- Lu2WO6 (space group P2/c): r²SCAN+U elongation of the equilibrium shape 1.01, flatness of the equilibrium shape 1.056, share of the equilibrium shape on its main form of face 42 %, mean surface energy of the equilibrium shape 1.10 J/m², formation energy of a 5 nm particle -3.173 eV per atom, sphericity of the equilibrium shape 0.90